1. GaAg2Au2 (P4/mbm), -3% axial strain in the [110] direction: DFT (r2SCAN) (remark: doubtful: two programs disagree under PBEsol) stress along the uniaxial loading direction (positive for tension) -2.406 GPa
2. Ir3Co (I4/mmm), -2% uniaxial strain along [001]: DFT (PBEsol) stress along the uniaxial loading direction (positive for tension) -8.458 GPa